hexagonal MoTeS in P63mc, hexagonal / r²SCAN+rVV10 / layer strain when freed 0.0 % / layer spacing in the crystal 6.58 Å / shortest contact between layers 3.76 Å